| Compound | Symmetry | Functional | Result |
|---|---|---|---|
| Sc4CAs | C2/c | r²SCAN | Sc 3d electron count per atom (filled states) 1.8; occupied Sc 3d band center relative to the Fermi level -1.83 eV; C 2p electron count per atom (filled states) 3.5; occupied C 2p band center relative to the Fermi level -2.62 eV; As 4s electron count per atom (filled states) 1.6; occupied As 4s band center relative to the Fermi level -11.57 eV |
| triclinic IBr3Cl | P1 | r2SCAN+rVV10 | I 5p electron count per atom (filled states) 4.4; centre of gravity of the occupied I 5p states with respect to the top of the valence band -2.61 eV; Br 4p electron count per atom (filled states) 5.1; centre of gravity of the occupied Br 4p states with respect to the top of the valence band -2.13 eV; Cl 3p electron count per atom (filled states) 5.2; centre of gravity of the occupied Cl 3p states with respect to the top of the valence band -2.90 eV |
| cubic Na2Ca3Al2F14 | I213 | r²SCAN | Al 3p electron count per atom (filled states) 0.5; centre of gravity of the occupied Al 3p states with respect to the top of the valence band -2.73 eV; F 2p electron count per atom (filled states) 5.7; centre of gravity of the occupied F 2p states with respect to the top of the valence band -1.27 eV |
| orthorhombic MgIn14Bi | Amm2 | r²SCAN | Bi 6p electron count per atom (filled states) 3.3; occupied Bi 6p band center relative to the Fermi level -2.78 eV |
| monoclinic TlLaSiSe4 | P21/m | r2SCAN+rVV10 | Tl 6s electron count per atom (filled states) 1.9; centre of gravity of the occupied Tl 6s states with respect to the top of the valence band -4.10 eV; Tl 6p electron count per atom (filled states) 0.9; La 5d electron count per atom (filled states) 1.7; La 4f electron count per atom (filled states) 0.2; centre of gravity of the occupied La 4f states with respect to the top of the valence band -1.09 eV |
| tetragonal OsAl2 | I4/mmm | r²SCAN | Os 5d electron count per atom (filled states) 7.3; centre of gravity of the occupied Os 5d states with respect to the top of the valence band -3.13 eV; Al 3p electron count per atom (filled states) 2.2; centre of gravity of the occupied Al 3p states with respect to the top of the valence band -4.57 eV |
| monoclinic Mn3Ti3Sn2O16 | Cm | r2SCAN+U | Mn 3d electron count per atom (filled states) 4.8; centre of gravity of the occupied Mn 3d states with respect to the top of the valence band -3.83 eV; Ti 3d electron count per atom (filled states) 1.9; centre of gravity of the occupied Ti 3d states with respect to the top of the valence band -3.33 eV; Sn 5s electron count per atom (filled states) 0.6; centre of gravity of the occupied Sn 5s states with respect to the top of the valence band -6.46 eV |
| tetragonal YScIn2 | P4/mmm | r²SCAN | In 5p electron count per atom (filled states) 2.3; occupied In 5p band center relative to the Fermi level -2.33 eV |